crystal, symmetry, theory, result
Ag2MgNiF6, Fm-3m, r2SCAN+U shifted to the HSE06 gap, lowest photon energy with direct absorption coefficient α_dir ≥ 10 μm⁻¹ 6.08 eV; α at 589 nm (direct transitions only) 0.00 per μm; ideal PCE at 0.5 μm absorber thickness (direct transitions only) 0.0 %
Na4BaCu3F12, Im-3, r2SCAN shifted to the HSE06 gap, lowest photon energy with direct absorption coefficient α_dir ≥ 10 μm⁻¹ 7.71 eV; α at 589 nm (direct transitions only) 0.00 per μm; ideal PCE at 0.5 μm absorber thickness (direct transitions only) 0.0 %
HgIn2PaBr6, C2, r2SCAN+rVV10 shifted to the HSE06 gap, lowest photon energy with direct absorption coefficient α_dir ≥ 10 μm⁻¹ 0.61 eV; ideal PCE at 0.5 μm absorber thickness (direct transitions only) 15.3 %
Tm2(CO3)3, I213, r2SCAN shifted to the HSE06 gap, lowest photon energy with direct absorption coefficient α_dir ≥ 10 μm⁻¹ 8.14 eV; α at 589 nm (direct transitions only) 0.00 per μm; ideal PCE at 0.5 μm absorber thickness (direct transitions only) 0.0 %
FrPaO3, Pm-3m, r2SCAN shifted to the HSE06 gap, lowest photon energy with direct absorption coefficient α_dir ≥ 10 μm⁻¹ 5.27 eV; α at 589 nm (direct transitions only) 0.00 per μm; ideal PCE at 0.5 μm absorber thickness (direct transitions only) 0.0 %
NiPaF6, Fm-3m, r2SCAN+U shifted to the HSE06 gap, lowest photon energy with direct absorption coefficient α_dir ≥ 10 μm⁻¹ 6.04 eV; α at 589 nm (direct transitions only) 0.00 per μm; ideal PCE at 0.5 μm absorber thickness (direct transitions only) 0.0 %
K6FeBr8, I4/mmm, r2SCAN+U+rVV10 shifted to the HSE06 gap, lowest photon energy with direct absorption coefficient α_dir ≥ 10 μm⁻¹ 5.07 eV; α at 589 nm (direct transitions only) 0.00 per μm; ideal PCE at 0.5 μm absorber thickness (direct transitions only) 0.0 %